DFT-HSE06 run on C2 O6 Th1 [C2/c] finished: computed direct band gap = 6.55 eV, computed energy gap including spin-orbit interaction = 6.54 eV, computed Eg^dir (with SOC) = 6.58 eV
DFT-HSE06 run on Ag1 Cd1 Li1 Se4 Sn1 [Pc] finished: computed direct band gap = 1.74 eV
DFT-HSE06 run on Cd2ZnTe3 [Cc] finished: computed direct band gap = 1.76 eV, computed energy gap including spin-orbit interaction = 1.47 eV
DFT-HSE06 run on Cu2 Mg1 S1 Se3 Si1 [Cm] finished: computed direct band gap = 2.22 eV, computed energy gap including spin-orbit interaction = 2.20 eV
DFT-HSE06 run on Li2MnWO6 [R3] finished: computed direct band gap = 2.81 eV, computed energy gap including spin-orbit interaction = 2.69 eV
DFT-HSE06 run on Ag1 Ca1 Sc1 Te3 [P21/m] finished: computed direct band gap = 1.05 eV, computed energy gap including spin-orbit interaction = 0.75 eV, computed Eg^dir (with SOC) = 0.89 eV
DFT-HSE06 run on C8H17N5O2 [P-1] finished: computed direct band gap = 5.30 eV, computed energy gap including spin-orbit interaction = 5.23 eV
GW (G₀W₀@r2SCAN) run on LiCaAs [Pnma] finished: computed direct band gap = 2.42 eV, Z factor at the valence band edge = 0.77, quasiparticle weight at the conduction band minimum = 0.77, computed energy gap including spin-orbit interaction = 2.34 eV, computed Eg^dir (with SOC) = 2.36 eV
DFT-HSE06 run on Cs2 F6 Pd1 Rb1 [I4/mmm] finished: computed direct band gap = 2.93 eV
r2SCAN+rVV10 run on C9H18S2Te [P21] finished: computed direct band gap = 3.41 eV, computed energy gap including spin-orbit interaction = 3.36 eV
DFT-HSE06 run on Ca2 O8 Ta2 V1 [C2/c] finished: computed direct band gap = 2.74 eV, computed energy gap including spin-orbit interaction = 2.68 eV
GW (G₀W₀@HSE06) run on O8 Sr1 Ti4 [P-1] finished: computed direct band gap = 2.29 eV, computed energy gap including spin-orbit interaction = 2.20 eV, Z factor at the valence band edge = 0.73, quasiparticle weight at the conduction band minimum = 0.76
DFT-HSE06 run on Ti3SIBr6 [P3m1] finished: computed direct band gap = 2.14 eV, computed energy gap including spin-orbit interaction = 1.90 eV
DFT-HSE06 run on Fe3 Li5 O15 Ti2 Zr2 [C2/c] finished: computed direct band gap = 3.23 eV
DFT-HSE06 run on Be2 Ge1 O4 [I-42m] finished: computed direct band gap = 6.25 eV
DFT-HSE06 run on Ge1 Na1 [P21/c] finished: computed direct band gap = 1.24 eV, computed energy gap including spin-orbit interaction = 1.24 eV